First-principles data

When Ag2SbTe (P-6m2, No. 187) is calculated with DFT (PBEsol), the elastic modulus C33 is 117.4 GPa, the elastic modulus C44 is 18.26 GPa, the unscreened plasma energy averaged over polarisation directions is 6.726 eV, the ω_p (basal plane) is 6.432 eV, the Drude plasma frequency for light polarized along c is 7.279 eV and the orientation-averaged ρλ product is 10.76 10⁻¹⁶ Ω m².
We ran PBEsol+U on MgZn2HgTe4 (I-4) and found that its calculated lowest direct band-gap energy E_dir is 0.864 eV.
When the Si(001)–ZrSi2 interface, with interfacial Pt is calculated with r2SCAN with HSE06 band edges (remark: this method failed its lab check), the Schottky barrier height for electrons is 0.30 eV and the Schottky barrier height for holes is 0.82 eV.
We ran r2SCAN+U on Cu3V2F12·12H2O (P-1) and found that its C11 is 55.1 GPa, its C12 is 30.7 GPa, its C13 is 18.3 GPa, its C22 is 79.3 GPa, its C23 is 23.7 GPa and its C33 is 52.4 GPa.
We ran r2SCAN+rVV10 with HSE06 band edges on the 2D heterostructure WSi2N4/MoTeSe (remark: this method failed a lab check: barrier for holes) and found that its valence band lineup (MoTeSe measured from WSi2N4) is -0.0536 eV.
We ran r2SCAN+D3(BJ) on GeH3Cl (Cmc21) (at 2 GPa) and found that its electron effective mass m* is 0.51 m₀.
We ran rev-vdW-DF2 on HgSbP (P3m1, No. 156) and found that its E_f is 0.11 eV/atom.
We ran DFT (r2SCAN) on Zr2ZnGa9 (P4/mmm) and found that its Fermi-level DOS projected onto Zr 4d orbitals (per eV per Zr atom) is 0.83, its Fermi-level DOS projected onto Zn 3d orbitals (per eV per Zn atom) is 0.017, its Fermi-level DOS projected onto Ga 4s orbitals (per eV per Ga atom) is 0.14 and its Fermi-level DOS projected onto Ga 4p orbitals (per eV per Ga atom) is 0.26.